Computed values

[r²SCAN] NaTiSi2O6 in C2/c: cell volume = 438.4 Å³, number of atoms in the cell = 40
[PET-OMAD-S (machine-learned potential)] CrB3 in R-3m, rhombohedral: unit cell volume (hexagonal axes, Z = 6) = 185.3 Å³